DFT results

formula & space group & theory & result \\
\hline
rhombohedral Al2CuBa & R-3m & r²SCAN & zz component of the Ba electric-field-gradient tensor in its principal axis system -9.00 ×10²¹ V/m²; Ba-site field-gradient asymmetry parameter 0.00; magnitude of the Ba quadrupole coupling constant 51.3 MHz; highest zero-field quadrupole resonance frequency of the Ba nuclei 25.7 MHz; zz component of the Cu electric-field-gradient tensor in its principal axis system 1.73 ×10²¹ V/m²; Cu-site field-gradient asymmetry parameter 0.00 \\
rhombohedral InCdPSe & R3m & r2SCAN+rVV10 & zz component of the Cd electric-field-gradient tensor in its principal axis system -7.65 ×10²¹ V/m²; Cd-site field-gradient asymmetry parameter 0.00; zz component of the In electric-field-gradient tensor in its principal axis system 9.56 ×10²¹ V/m²; In-site field-gradient asymmetry parameter 0.00; magnitude of the In quadrupole coupling constant 179 MHz; highest zero-field quadrupole resonance frequency of the In nuclei 29.8 MHz \\